DFT results

r²SCAN run on Sc-Ni-Ru compound Sc2Ni3Ru (P6_3/mmc, No. 194) finished: density = 7.21 g/cm³
r²SCAN run on La-Co-Ga compound La4CoGa (C2/c, No. 15) finished: density = 6.45 g/cm³
r2SCAN+rVV10 run on gallium tungsten nitride (Ga2WN4) (R-3, No. 148) finished: density = 6.61 g/cm³, energy above competing phases = 118 meV/atom, cohesive energy = 5.32 eV/atom
r2SCAN+rVV10 run on thorium silicide (ThSi) (I4_1/amd, No. 141) finished: density = 8.89 g/cm³, energy above competing phases = 37 meV/atom, cohesive energy = 6.27 eV/atom, states at Fermi level = 0.56 per eV per atom [measured: ThSi (FeB type, Pnma): density 9.08 g/cm³ (x-ray)]
r²SCAN run on scandium gallium aluminum arsenide (Sc3Ga2Al3As8) (Cmm2, No. 35) finished: density = 3.974 g/cm³, mean distance to the nearest neighbour = 2.501 Å, lattice constant a = 8.198 Å, lattice constant b = 8.200 Å, lattice constant c = 11.87 Å, mean distance from the As site to its 4 nearest neighbours = 2.533 Å
r2SCAN+rVV10 run on amorphous Hf77Si23 oxynitride with 29% N (remark: a learned potential made the glass) finished: density = 8.337 g/cm³, Young's modulus = 141.468 GPa, mean coordination of the cations = 5.654, mean bond length = 2.056 Å, formation energy = -2.921 eV/atom
r²SCAN run on Ti-Rh-Ga compound Ti6Rh7Ga16 (Fm-3m, No. 225) finished: density = 8.02 g/cm³, energy above competing phases = 65 meV/atom, cohesive energy = 4.44 eV/atom, states at Fermi level = 0.48 per eV per atom
r²SCAN run on Ca8MgPd2 (C2/m) (remark: elastically unstable) finished: density = 2.57 g/cm³
r²SCAN run on K-Ba-Pt compound KBa2Pt8 (P3m1, No. 156) finished: density = 14.05 g/cm³, energy above competing phases = 89 meV/atom, cohesive energy = 5.12 eV/atom, states at Fermi level = 0.50 per eV per atom
r²SCAN run on scandium nickel silicide (Sc12Ni6Si) (Im-3, No. 204) finished: density = 4.29 g/cm³
r²SCAN run on TiMnCoRh (F-43m) finished: density = 8.10 g/cm³
r2SCAN+rVV10 run on CaNb3O6 (Immm) finished: density = 5.70 g/cm³, energy above competing phases = 9 meV/atom, cohesive energy = 6.87 eV/atom
r²SCAN run on rhombohedral BiAlO3 (R3c, No. 161) finished: density = 8.47 g/cm³, cohesive energy = 5.14 eV/atom [measured: density 8.201 g/cm³ (perovskite, from unit-cell volume)]
r2SCAN+rVV10 run on Sc7Au2Te2 (Imm2) finished: density = 6.38 g/cm³, energy above competing phases = 29 meV/atom, cohesive energy = 4.69 eV/atom, states at Fermi level = 0.78 per eV per atom
r²SCAN run on ZnCN2 (P42/mmc), no spin finished: density = 3.39 g/cm³, cohesive energy = 4.76 eV/atom
GGA-PBEsol run on manganese iridium rhodium selenide (Mn3IrRhSe8) (Cm, No. 8), pressurized to 4 GPa (remark: not the ground state) finished: density = 8.014 g/cm³, mean distance to the nearest neighbour = 2.412 Å, shortest distance from Ir to its first shell of neighbours = 2.389 Å, longest distance from Ir to its first shell of neighbours = 2.589 Å, change in volume = -16.30 %
r2SCAN+rVV10 run on melt-quenched amorphous Hf0.54Y0.46O1.77 (remark: a learned potential made the glass) finished: density = 7.63 g/cm³
GGA-PBEsol run on strontium bismuth telluride (SrBi2Te4) (R-3m, No. 166) finished: density = 6.97 g/cm³, energy above competing phases = 34 meV/atom
r2SCAN+rVV10 run on gallium aluminum sulfide (Ga2AlS4) (P6_3/mmc, No. 194), ISPIN = 1 finished: density = 3.43 g/cm³, cohesive energy = 4.11 eV/atom
r²SCAN run on magnesium cobalt hydride (Mg2CoH6) (Cm, No. 8) finished: density = 2.39 g/cm³, energy above competing phases = 22 meV/atom, cohesive energy = 2.71 eV/atom
r²SCAN run on scandium bromide (ScBr3) (R-3c, No. 167) finished: density = 4.05 g/cm³, energy above competing phases = 84 meV/atom, cohesive energy = 3.89 eV/atom [measured: ScBr3 (R-3): density 3.914 g/cm³, cohesive energy 3.68 eV per atom (heats of formation)]
r2SCAN+rVV10 run on gold tungsten selenide (AuWSe3) (P-1, No. 2) finished: density = 8.98 g/cm³, energy above competing phases = 61 meV/atom, cohesive energy = 4.41 eV/atom, states at Fermi level = 0.04 per eV per atom
r²SCAN run on tantalum nitride (Ta3N) (R-3c, No. 167) finished: density = 15.77 g/cm³, energy above competing phases = 59 meV/atom, cohesive energy = 7.88 eV/atom, states at Fermi level = 0.56 per eV per atom
r²SCAN run on WMn4SiB2 (I4/mcm) finished: density = 8.35 g/cm³, energy above competing phases = 130 meV/atom, cohesive energy = 5.00 eV/atom, states at Fermi level = 0.43 per eV per atom
r²SCAN run on W-Ru compound WRu2 (P-1, No. 2) finished: density = 14.72 g/cm³, mean distance to the nearest neighbour = 2.591 Å, lattice constant a = 2.726 Å, lattice constant b = 5.237 Å, lattice constant c = 6.574 Å, mean distance from the Ru site to its 8 nearest neighbours = 2.707 Å
r2SCAN+U run on FePO4 (Imma) finished: density = 3.39 g/cm³, energy above competing phases = 18 meV/atom [measured: FePO4 (α, P3121): density 3.05 g/cm³]
r²SCAN run on molybdenum chromium arsenide (MoCrAs3) (C2/m, No. 12) finished: density = 7.25 g/cm³
r2SCAN+U run on Ra2Cu2Cm2Ti2O11 (P4/mmm, No. 123) finished: density = 8.99 g/cm³, net moment = 0.00 μB per formula unit, formation energy with spin-orbit coupling = -2.845 eV/atom
r²SCAN run on thorium cobalt silicide (ThCo3Si2) (P6/mmm, No. 191) finished: density = 9.12 g/cm³, energy above competing phases = 78 meV/atom, cohesive energy = 5.45 eV/atom, states at Fermi level = 0.44 per eV per atom
r2SCAN+rVV10 run on bismuth magnesium oxide (BiMg3O5) (P-1, No. 2) finished: density = 5.93 g/cm³, energy above competing phases = 47 meV/atom, cohesive energy = 4.83 eV/atom
r²SCAN run on LiBe2BO4 (I-42m) finished: density = 2.99 g/cm³, cohesive energy = 6.08 eV/atom
r²SCAN run on Chevrel-phase HgMo6Se8 finished: density = 7.24 g/cm³, energy above competing phases = 53 meV/atom, cohesive energy = 4.18 eV/atom